cubic AlN (F4̄3m, #216) by DFT-HSE06 -> cell volume (8 atoms) 83.20 Å³
LiLu2NbO6 (P21/c) by DFT-HSE06 -> cell volume (20 atoms) 233.8 Å³
orthorhombic MgS₃Zn₂ (Fdd2, #43) by r2SCAN+rVV10 -> cell volume (Z = 16) 1955 Å³
tetragonal Cu₂GeLi₄Sb (P4̄m2, #115) by DFT-PBE -> cell volume (8 atoms) 116.4 Å³, volume per atom 14.55 Å³
orthorhombic Al₂Ga₃Sb₅ (Imm2, #44) by PET-OMat-S (machine-learned potential) -> cell volume 602.1 Å³, number of formula units Z 2
monoclinic K₄Pt₂Se₃Te (Cm, #8) by DFT-PBEsol -> cell volume 557.8 Å³, number of formula units Z 2, volume per atom 27.89 Å³
monoclinic AgInMgSe₃ (Cm, #8) by DFT-PBEsol -> cell volume (Z = 2) 323.4 Å³
monoclinic HfO₈Ti₃ (P2/c, #13) by r2SCAN+rVV10 -> cell volume 248.6 Å³, number of formula units Z 2
CdZnS2 (R3m) by MACE-MPA-0 (machine-learned potential) -> cell volume (hexagonal axes, 12 atoms) 277.6 Å³
rhombohedral B₄Mg₃O (R3̄m, #166) by DFT-r2SCAN -> cell volume (hexagonal axes, 48 atoms) 455.5 Å³
monoclinic LaMoN₃ (C2/c, #15) by DFT-HSE06 -> cell volume 651.2 Å³, number of atoms in the cell 40
tetragonal N₂TiZn (P4̄m2, #115) by DFT-r2SCAN -> cell volume 47.64 Å³, number of atoms in the cell 4, volume per atom 11.91 Å³
Sc3TiFe8 (R3m) by DFT-r2SCAN -> cell volume (hexagonal axes, 36 atoms) 513.7 Å³
orthorhombic BeS₂SeTeZn₃ (Pmm2, #25) by DFT-PBEsol -> cell volume 163.9 Å³, number of formula units Z 1, volume per atom 20.49 Å³
trigonal Cd₃SeTe₂ (P3̄m1, #164) by vdW-DF3-opt2 -> cell volume 156.2 Å³, number of formula units Z 1
monoclinic Br₃GeH₃S (Pc, #7) by r2SCAN+rVV10 -> cell volume (Z = 2) 351.5 Å³
cubic Co₇Sn (Fm3̄m, #225) by DFT-PBEsol -> cell volume 366.3 Å³, number of formula units Z 4
perovskite O₃ScY by SevenNet-0 (machine-learned potential) -> cell volume (20 atoms) 251.6 Å³, volume per atom 12.58 Å³
CaLa2Ni2 (Cmmm) by DFT-r2SCAN -> cell volume 266.9 Å³, number of atoms in the cell 10
wurtzite CdTe (P63mc) by Stillinger-Weber (force field) -> cell volume 135.9 Å³, number of atoms in the cell 4, volume per atom 33.98 Å³
MgCdTi4O8 (F-43m) by DFT-PBEsol -> cell volume 630.1 Å³, number of formula units Z 4
MAX-phase GaNV₂ by DFT-PBEsol -> cell volume (Z = 2) 91.04 Å³
cubic ordered Al₀.₇₅In₀.₂₅As (P4̄3m, #215) by r2SCAN+D3(BJ)-ATM -> cell volume (8 atoms) 191.0 Å³, volume per atom 23.87 Å³
tetragonal GaInScY (P4mm, #99) by rSCAN -> cell volume (Z = 1) 89.98 Å³
monoclinic IrP₂ (P2₁/c, #14) by SevenNet-l3i5 (machine-learned potential) -> cell volume (Z = 4) 185.6 Å³, volume per atom 15.47 Å³
BaZn2AgSi (I4mm) by DFT-r2SCAN -> cell volume 216.8 Å³, number of atoms in the cell 10
trigonal AsI₄P₃Te₄ (P3m1, #156) by DFT (LDA) -> cell volume 347.2 Å³, number of atoms in the cell 12
monoclinic Cd(NH₃)F₂·H₂O (Cm, #8) by r2SCAN+D4 -> cell volume 171.2 Å³, number of formula units Z 2, volume per atom 8.560 Å³
tetragonal Ge (I4/mmm, #139) by PET-MAD-S 1.6 (machine-learned potential) (remark: doubtful: it relaxed to a cell whose proportions differ from the given one's by over 8%) -> cell volume 37.91 Å³, number of atoms in the cell 2, volume per atom 18.95 Å³
Mg2NiCd (Fm-3m) by DFT-PBEsol -> cell volume (16 atoms) 267.3 Å³
TlCaFe2Br8 (P1) by r2SCAN+U+rVV10 -> cell volume (12 atoms) 386.5 Å³
nitratine (NNaO₃) (R3̄c, #167) by DFT-PBEsol -> cell volume (hexagonal axes) 372.2 Å³, number of formula units Z 6, volume per atom 12.41 Å³